compound  space group  method  result
La5YAu4Zn2  I4mm  PBEsol  unit-cell volume (Z = 2) 598.4 Å³
Ca₂EuZn₂Ga  I4/mmm, No. 139  r²SCAN  unit cell volume 596.3 Å³; number of formula units Z 4
rhombohedral AlF₃  -  PBEsol  cell volume (hexagonal axes) 265.8 Å³; number of atoms in the cell 24
TaGa  Cmcm, No. 63  r2SCAN+D3(BJ)  unit-cell volume 127.6 Å³; number of atoms in the cell 8; volume per atom 15.95 Å³